Computed values

[rev-vdW-DF2+SOC] Ce₆Ge₃Br₄Cl₂ (C2/m): net moment = 0.34 μB/atom
[r²SCAN+U] K₂CoF₆ (Fm3̄m): shear modulus = 11.8 GPa, Young's modulus = 30.6 GPa, Poisson ratio = 0.29, density = 3.18 g/cm³, hydrostatic bulk modulus = 24.8 GPa, universal anisotropy index = 0.10
[HSE06+D3(BJ)] Ni₂PtSe₆ (R3̄): volume = 17.6 Å³/atom
[DFT (r2SCAN)] La₂Ag₂Au₃ (Cmcm): energy of formation = -0.62 eV/atom
[EAM (force field)] MoPdPt (Cmmm): volume = 15.4 Å³/atom
[DFT (r2SCAN)] BaRhAs2 (Cmcm): permittivity at 633 nm (ε1) = 1.9, permittivity at 633 nm (ε2) = 15
[r²SCAN+rVV10] Zn₄TeSe₃ (R3m): highest phonon frequency = 246 cm-1, highest longitudinal phonon frequency at gamma = 246 cm-1, mean phonon frequency = 148 cm-1, Debye temperature of the mean phonon frequency = 284 K, widest phonon gap = 0 cm-1, zero point energy = 27.5 meV/atom
[DFT (r2SCAN)] Ag₂Ga (101̄0) (P6̄2m), top layer half a plane of Ag₂Ga, then Ag: outer atoms move out from slab middle (Ga) = -0.09 Å
[DFT (r2SCAN)] Y₂AuSn₂ (C2/m): mean Bader basin volume (Y) = 17.5 Å³, mean Bader basin volume (Au) = 28.2 Å³, mean Bader basin volume (Sn) = 30.8 Å³
[r²SCAN+rVV10] Rb₂Cd₂SeS₂ (C2/m): volume = 30.1 Å³/atom
[r²SCAN+rVV10] ZrTe₂ homobilayer (remark: this method failed a lab check: work of separation): work of separation = 0.328 J/m²
[DFT (r2SCAN)] Hf₆NbRh₅ (Immm): states at the Fermi level per eV per atom of its element (Hf 5d) = 0.56, states at the Fermi level per eV per atom of its element (Nb 4d) = 0.51, states at the Fermi level per eV per atom of its element (Rh 4d) = 0.56